Task: estimate the r2SCAN, quasi-harmonic to first order, at constant pressure, with the electrons' part, if any result for Cr₃GaMn₂Se₈ [R-3m, #166].
Answer: r2SCAN isobaric heat capacity at 300 K 330 J/(mol K)